{"formula": "Tl4MnSnF12", "sg": "#166", "xc": "PBEsol", "unit cell volume (hexagonal axes) [Å³]": 928.4, "number of formula units Z": 3, "volume per atom [Å³]": 17.19}
{"formula": "Ti4HfRu", "sg": "#123", "xc": "LDA", "unit cell volume [Å³]": 96.10, "number of formula units Z": 1, "volume per atom [Å³]": 16.02}
{"formula": "Sc3InN4", "sg": "#12", "xc": "r2SCAN", "unit cell volume [Å³]": 188.4, "number of atoms in the cell": 16}
{"formula": "MnCl3", "sg": "R-3", "xc": "r2SCAN+rVV10", "unit cell volume (hexagonal axes, Z = 6) [Å³]": 542.5}
{"formula": "VMn2Al", "sg": "#131", "xc": "MACE-MPA-0 (machine-learned potential)", "unit cell volume [Å³]": 197.7, "number of atoms in the cell": 16}
{"formula": "K2COS2·2H2O", "sg": "#1", "xc": "r2SCAN", "unit cell volume [Å³]": 191.0, "number of atoms in the cell": 12}
{"formula": "FeCrW2N4", "sg": "#11", "xc": "r2SCAN", "unit cell volume [Å³]": 155.7, "number of formula units Z": 2, "volume per atom [Å³]": 9.730}
{"formula": "HfZrRh", "sg": "#123", "xc": "r2SCAN", "unit cell volume (6 atoms) [Å³]": 113.5, "volume per atom [Å³]": 18.91}
{"formula": "SrNi2Si2", "sg": "#139", "xc": "r2SCAN", "unit cell volume [Å³]": 167.2, "number of formula units Z": 2}
{"formula": "ilmenite-type zinc metagermanate", "xc": "PBEsol", "unit cell volume (hexagonal axes) [Å³]": 297.5, "number of atoms in the cell": 30}
{"formula": "Rh7Au", "sg": "Fm-3m", "xc": "MS-PBEl", "unit cell volume [Å³]": 449.8, "number of formula units Z": 4}
{"formula": "LaNiSnH2", "sg": "#194", "xc": "MACE-MPA-0 (machine-learned potential)", "unit cell volume (Z = 2) [Å³]": 149.1, "volume per atom [Å³]": 14.91}
{"formula": "K3NbO8", "sg": "I-42m", "xc": "PBE", "unit cell volume [Å³]": 383.9, "number of atoms in the cell": 24}
{"formula": "BaLa4In5", "sg": "#123", "xc": "r2SCAN", "unit cell volume [Å³]": 324.0, "number of formula units Z": 1}
{"formula": "W4Mn", "sg": "#87", "xc": "PBEsol", "unit cell volume (Z = 2) [Å³]": 148.2}
{"formula": "In2Ga2SSe3", "sg": "Pm", "xc": "r2SCAN+D3(BJ)", "unit cell volume [Å³]": 209.3, "number of formula units Z": 1}
{"formula": "Li2AlGaTe4", "sg": "#7", "xc": "PET-OMat-S (machine-learned potential)", "unit cell volume [Å³]": 491.1, "number of formula units Z": 2}
{"formula": "GaVS4", "sg": "#30", "xc": "HSE06", "unit cell volume [Å³]": 218.6, "number of formula units Z": 2}
{"formula": "ZnAl2SiO6", "sg": "#164", "xc": "PBE+D3(BJ)", "unit cell volume (10 atoms) [Å³]": 103.0, "volume per atom [Å³]": 10.30}
{"formula": "lithium tantalate (LiTaO3)", "sg": "#12", "xc": "r2SCAN", "unit cell volume [Å³]": 239.0, "number of formula units Z": 4}
{"formula": "Pt5Al", "sg": "#65", "xc": "r2SCAN", "unit cell volume [Å³]": 179.2, "number of formula units Z": 2}
{"formula": "Gd3S5", "sg": "#1", "xc": "PBE", "unit cell volume [Å³]": 358.1, "number of formula units Z": 2, "volume per atom [Å³]": 22.38}
{"formula": "InGe7F32", "sg": "#217", "xc": "optB86b-vdW", "unit cell volume (Z = 2) [Å³]": 1262}
{"formula": "YRuRhAs2", "sg": "#119", "xc": "PET-MAD-S 1.6 (machine-learned potential)", "unit cell volume (10 atoms) [Å³]": 175.5}
{"formula": "NaCl-type yttrium arsenide", "xc": "revTPSS", "unit cell volume [Å³]": 194.7, "number of formula units Z": 4, "volume per atom [Å³]": 24.34}
{"formula": "gamma-tantalum oxynitride", "xc": "r2SCANh", "unit cell volume (24 atoms) [Å³]": 320.6, "volume per atom [Å³]": 13.36}
{"formula": "Mg4Cu2Zn", "sg": "#166", "xc": "PBEsol", "unit cell volume (hexagonal axes, Z = 3) [Å³]": 363.5}
{"formula": "Na3InCr2S6", "sg": "#12", "xc": "r2SCAN", "unit cell volume [Å³]": 454.3, "number of formula units Z": 2}
{"formula": "NiPdPtSn", "sg": "#129", "xc": "r2SCAN", "unit cell volume (8 atoms) [Å³]": 120.4, "volume per atom [Å³]": 15.05}
{"formula": "BaCu2Sb2", "sg": "#129", "xc": "HISS", "unit cell volume (10 atoms) [Å³]": 236.9, "volume per atom [Å³]": 23.69}
{"formula": "Zr5Ge3O16", "sg": "#82", "xc": "r2SCAN", "unit cell volume (Z = 4) [Å³]": 1036}
{"formula": "clausthalite (lead(II) selenide)", "xc": "GFN1-xTB (tight binding)", "unit cell volume (8 atoms) [Å³]": 207.9}